First-principles data

When K3SbSe4 [R3c] is calculated with r2SCAN+rVV10, the volume of the conventional unit cell (hexagonal axes, Z = 6) is 1509 Å³.
When tetragonal LaOF [No. 129] is calculated with DFT (r2SCAN), the volume of the conventional unit cell (Z = 2) is 96.84 Å³ and the volume per atom is 16.14 Å³.
When Al$_{2}$SiSe [No. 122] is calculated with r2SCANh, the volume of the conventional unit cell (Z = 4) is 373.1 Å³.
We ran hybrid DFT (HSE06) on In$_{2}$Ag$_{3}$ [No. 12] and found that its volume of the conventional unit cell (10 atoms) is 209.9 Å³ and its volume per atom is 20.99 Å³.
When SnGeIn$_{2}$S$_{5}$ [No. 160] is calculated with optB88-vdW, the volume of the conventional unit cell (hexagonal axes, Z = 3) is 638.8 Å³ and the volume per atom is 23.66 Å³.
We ran PET-OMat-S (machine-learned potential) on AlGaYN$_{3}$ [No. 156] and found that its volume of the conventional unit cell (6 atoms) is 80.86 Å³.
We ran DFT (r2SCAN) on Mo$_{2}$BaTl$_{2}$O$_{8}$ [No. 166] and found that its volume of the conventional unit cell (hexagonal axes, Z = 3) is 701.2 Å³.
When MoCu$_{6}$O$_{8}$ [No. 200] is calculated with DFT-PBEsol, the volume of the conventional unit cell is 160.3 Å³ and the number of atoms in the cell is 15.